When the Sc2AsSe(10-14) surface (R-3m) (Sc2AsSe termination above Sc2AsSe) is calculated with r2SCAN, the tensile surface stress averaged over directions is 1.8 N/m.
We ran r2SCAN on GaRh2O6 (P42/mnm) and found that its states at the Fermi level is 0.23 per eV per atom.
We ran r2SCAN on PbAg2GeO4 (I222) (at a pressure of 4 GPa) and found that its theoretical band gap is 0.97 eV.
We ran r2SCAN+rVV10 on PbBiTe4 (P-3m1) and found that its mean surface energy of the equilibrium shape is 0.30 J/m², its share of the equilibrium shape on its main form of face is 49 %, its flatness of the equilibrium shape is 2.24, its elongation of the equilibrium shape is 1, its sphericity of the equilibrium shape is 0.82 and its formation energy of a 5 nm particle is -0.153 eV per atom.
We ran r2SCAN+rVV10 on Tl4Sm3ErS8 (R-3m) (remark: 4f levels left out) and found that its theoretical band gap is 1.71 eV.
When Bi3TiTaO9 (P21) is calculated with r2SCAN, the hole mass (along a) is 1.6 m_e and the hole mass (along b) is 4.8 m_e.
We ran r2SCAN on Zr2B2N (P-6m2) and found that its net magnetic moment is 0.00 μB per atom.
We ran r2SCAN on PdIn8Sn2 (C2/m) and found that its elastic constant (C44) is 7.8 GPa, its elastic constant (C55) is 11.9 GPa, its elastic constant (C66) is 13.5 GPa, its elastic constant (C15) is 5.7 GPa, its elastic constant (C25) is 2.6 GPa and its elastic constant (C35) is -1.9 GPa.
Experiment gives LaH2 (Fm-3m) a Debye temperature of 243 K. When fluorite-type lanthanum dihydride (Fm-3m) is calculated with HSE06, the elastic constant C44 is 53.73 GPa, the Poisson's ratio (Hill average) is 0.260, the longitudinal speed of sound in a polycrystal is 4.733 km/s, the transverse speed of sound in a polycrystal is 2.697 km/s and the elastic Debye temperature is 361.5 K.
When K2MgMnF6 (P4/mmm) is calculated with r2SCAN+U, the net magnetic moment is 0.00 μB per atom.
When the YNi2(331) surface (Fd-3m) (non-spin-polarized) is calculated with r2SCAN, the work function is 3.32 eV.
When KCN5O3 (P2/c) is calculated with r2SCAN, the energy above hull is 656 meV/atom, the cohesive energy is 4.27 eV/atom and the density is 2.13 g/cm³.